Calculated properties

orthorhombic AuCuZn$_{2}$ [Pmmn], -2.4% equibiaxial strain in (001), other strain components zero by r2SCAN+SOC => density of states within about 0.2 eV of the Fermi energy 0.274 states/eV per atom
tetragonal PtZn$_{3}$ [I4/mmm], (100) surface plane, thickness t = 9.3 Å by HSE06 => density of states within about 0.2 eV of the Fermi energy 0.238 states/eV per atom
tetragonal V$_{4}$GaGe [P4/mmm] by r2SCAN => density of states within about 0.2 eV of the Fermi energy 0.713 states/eV per atom
MgSr2Al7 [P-4m2], on the lattice of MgLa2Al7 by LDA (remark: doubtful) => density of states within about 0.2 eV of the Fermi energy 0.250 states/eV per atom